Simulation summary

Task: estimate the r2SCAN result for Sr2PdPt3Sn4 (space group P-4m2).
Answer: 5p-projected electron count per Sn site in the occupied bands 2.9 and mean energy of the filled tin 5p states measured from the Fermi level -3.19 eV

Q: What does PBEsol give for ScCuAl₂ (space group P4/mmm, tetragonal)?
A: The Debye temperature derived from elastic moduli is 514.3 K.

Task: estimate the PBEsol result for Zr₄NiSn (space group I422, tetragonal).
Answer: product of resistivity and electron mean free path in the ab plane 19.83 10⁻¹⁶ Ω m², ρλ product along [001] 12.51 10⁻¹⁶ Ω m², ν_H 0.369, longitudinal wave velocity of the polycrystalline aggregate 4.723 km s⁻¹, isotropic aggregate V_S 2.154 km s⁻¹ and Debye temperature derived from elastic moduli 266.0 K

Q: What does HSE06 give for Ba₂PaVO₆ (space group Fm3̄m, cubic)?
A: The maximum local magnetic moment is 1.52 Bohr magnetons, the saturation magnetization is 0.00 T and the energy change from FM to the most stable non-FM ordering is -10 meV per magnetic atom.

Task: estimate the HSE06 result for Rb₃La₃ZrSe₈ (space group R3̄m, rhombohedral).
Answer: calculated band-gap energy 2.46 eV

Task: estimate the WC result for Nb₆InSn (space group Pm3̄, cubic) (+2% [001] uniaxial strain).
Answer: density of electronic states g(E) within roughly 0.2 eV on either side of the Fermi level 1.444 states/eV per atom

Q: What does r2SCAN give for La2O (space group Fd-3m) (remark: the crystal is unstable)?
A: The reaction exothermicity with solid nickel is 1.64 eV per Ni atom.

Q: What does r2SCAN give for a neutral S vacancy in Li4Ca2Si2S3 (space group R-3m)?
A: The change in net magnetic moment per vacancy is 0.00 Bohr magnetons.

Q: What does r2SCAN give for La3Ir2Sn7 (space group Cmmm)?
A: The Bader volume averaged over La sites is 23.8 Å³, the Bader volume averaged over Ir sites is 26.2 Å³ and the Bader volume averaged over Sn sites is 26.5 Å³.

Task: estimate the r2SCAN+U result for Mn₃Sb(PO₄)₄ (space group Cm, monoclinic).
Answer: calculated density 3.78 g/cc

Q: What does r2SCAN+rVV10 with HSE06 band edges give for the t-ZrO₂(001)/cubic aluminum arsenide (100) heterojunction?
A: The barrier height for holes going from ZrO₂ to AlAs is -3.81 eV and the barrier height for electrons going from AlAs to ZrO₂ is -0.10 eV.

Task: estimate the HSE06 + SOC result for p-type conduction in rutile PbO₂.
Answer: peak thermoelectric power factor per relaxation time at 300 K 46 ×10¹⁰ W/(m K² s), peak thermoelectric power factor per relaxation time at 600 K 100 ×10¹⁰ W/(m K² s) and peak thermoelectric power factor per relaxation time at 900 K 130 ×10¹⁰ W/(m K² s)

Task: estimate the r2SCAN+rVV10 result for GeS₃ (space group C2, monoclinic).
Answer: calculated density 2.87 g/cc, energy above the convex hull of competing phases 22 meV atom⁻¹ and cohesive energy of the solid 3.60 eV per atom
In the lab, GeS3 (amorphous) shows a density of 2.5 g/cm³.

Q: What does r2SCAN give for Sr₅Sn₂Ge (space group I4/mmm, tetragonal)?
A: The calculated density is 3.95 g/cc, the energy above the convex hull of competing phases is 297 meV atom⁻¹, the cohesive energy of the solid is 2.87 eV per atom and the density of states at the Fermi level is 0.73 per eV per atom.

Q: What does r2SCAN give for Hf₂NbFe (space group P4/mmm, tetragonal)?
A: The N(E_F) is 0.73 per eV per atom.

Q: What does vdW-DF2 give for Sc₂Ni₂Ga (space group Immm, orthorhombic)?
A: The E_f is -0.59 eV per atom.